Computed values

compound & symmetry & system & functional & remark & surface energy σ [J/m2] & expt. \\
\hline
BaCuSb & #194 & (10$\bar{1}$2) face & r²SCAN & - & 0.63 & - \\
CdGe$_{2}$I$_{6}$ & #162 & (2$\bar{1}$$\bar{1}$2) face & r²SCAN+D4 & - & 0.17 & - \\
FeNiSi$_{2}$ & #4 & (100) face, spin-unpolarized & r²SCAN & - & 1.75 & - \\
Pd$_{2}$Pt$_{2}$S$_{3}$Se & #115 & (102) face & r²SCAN+rVV10 & - & 0.97 & - \\
La4Lu & I4/m & (100) surface & r²SCAN+rVV10 & - & 1.06 & - \\
CsPt$_{2}$ & #191 & (11$\bar{2}$1) face & PBE & - & 0.22 & - \\
Mg$_{2}$O$_{3}$Ti & #194 & (10$\bar{1}$3) face & r²SCAN & may be polar & 1.94 & - \\
zinc-blende InP & F-43m & (110) surface, 8.4 Å film & PBEsol+D3 & doubtful: it includes the strain energy of another functional's geometry & 0.81 & surface energy = 0.86 J/m² ((110) face, fracture surface energy) \\
AlAsGaSb & #8 & (010) face, d$_{slab}$ = 6.3 Å & PBE & - & 0.49 & - \\
Cu$_{2}$Pd & #164 & (10$\bar{1}$0) face & PBE & - & 1.46 & - \\
HgTe & F-43m & (110) surface, 9.2 Å film & PET-OMat-S (machine-learned potential) & - & 0.09 & - \\
CuPt-ordered In$_{0.5}$Ga$_{0.5}$Sb & - & (11$\bar{2}$0) face, d$_{slab}$ = 11.2 Å & r²SCAN+D4 & doubtful: it includes the strain energy of another functional's geometry & 0.55 & - \\
Ir$_{2}$LuY & #225 & (110) face & r²SCAN & - & 1.65 & - \\
AlB2-type MgB2 & P6/mmm & (10-11) surface & r²SCAN & - & 1.89 & - \\
wurtzite AlN & P63mc & (10-10) surface, 10.8 Å film & PBE & - & 2.12 & - \\
Al$_{6}$C$_{3}$S$_{2}$Se & #157 & (10$\bar{1}$0) face, d$_{slab}$ = 5.2 Å & SevenNet-l3i5 (machine-learned potential) & - & 1.01 & - \\
CaSb$_{2}$ & #63 & (100) face, d$_{slab}$ = 6.8 Å & SevenNet-l3i5 (machine-learned potential) & - & 0.47 & - \\
Na$_{2}$O$_{2}$Sn & #12 & (001) face & vdW-DF-cx & - & 0.30 & - \\
Pb5O4I2 & C2/m & (201) surface & r²SCAN+rVV10 & - & 0.30 & - \\
AlLa$_{2}$Ru$_{2}$ & #15 & (110) face & r²SCAN & - & 1.05 & - \\
NRuV & #119 & (100) face, d$_{slab}$ = 4.0 Å & MACE-MPA-0 (machine-learned potential) & - & 1.40 & - \\
ThSiTe & P-3m1 & (0001) surface & r²SCAN+rVV10 & - & 0.16 & - \\
CaNiN & P42/mmc & (001) surface, no spin & r²SCAN & - & 1.45 & - \\
Sc2MgGa2 & P4/mbm & (100) surface & PBE & - & 1.28 & - \\